{"compound": "MgPt2Si2", "space_group": "C2/m", "method": "DFT (PBEsol)", "lowest optical phonon at the zone centre (negative if imaginary) [cm⁻¹]": 99.52, "electron-phonon coupling constant λ": 0.398, "electrons' mean free path at 300 K [nm]": 8.658}
{"compound": "Ta3Ir5", "space_group": "Amm2", "system": "external pressure of 6 GPa", "method": "DFT (PBEsol)", "lowest optical phonon at the zone centre (negative if imaginary) [cm⁻¹]": 90.91}
{"compound": "pyrite-type MgO2", "system": "-3% uniaxial strain parallel to [001]", "method": "AM05", "lowest optical phonon at the zone centre (negative if imaginary) [cm⁻¹]": 215.3}
{"compound": "Y2NiIn", "space_group": "P4/mmm", "method": "DFT (PBEsol)", "lowest optical phonon at the zone centre (negative if imaginary) [cm⁻¹]": 95.85, "resistivity from phonons at 300 K (in the basal plane) [μΩ cm]": 26.30, "electron-phonon coupling constant λ": 0.431, "electrons' mean free path at 300 K [nm]": 5.037}
{"compound": "BaMgW2O8", "space_group": "I-4m2", "method": "DFT (PBEsol)", "lowest optical phonon at the zone centre (negative if imaginary) [cm⁻¹]": -162.9, "mean electronic relative permittivity": 3.304, "long-wavelength refractive index (mean over directions)": 1.818, "birefringence (extraordinary less ordinary index)": 0.078}
{"compound": "WPd3Cu2", "space_group": "P4/mmm", "method": "DFT (PBEsol)", "lowest optical phonon at the zone centre (negative if imaginary) [cm⁻¹]": 82.62, "resistivity from phonons at 300 K (in the basal plane) [μΩ cm]": 13.05, "resistivity from phonons at 300 K (along c) [μΩ cm]": 13.72, "electron-phonon coupling constant λ": 0.328, "electrons' mean free path at 300 K [nm]": 8.979}
{"compound": "CoNiCuSn2", "space_group": "P3m1", "system": "-1% (11-20) biaxial strain", "method": "CHGNet 0.3.0 (machine-learned potential)", "lowest optical phonon at the zone centre (negative if imaginary) [cm⁻¹]": 63.46}
{"compound": "Sc3AlO6", "space_group": "R-3", "method": "DFT (PBEsol)", "lowest optical phonon at the zone centre (negative if imaginary) [cm⁻¹]": 169.8, "mean electronic relative permittivity": 4.341, "long-wavelength refractive index (mean over directions)": 2.084, "birefringence (extraordinary less ordinary index)": -0.015}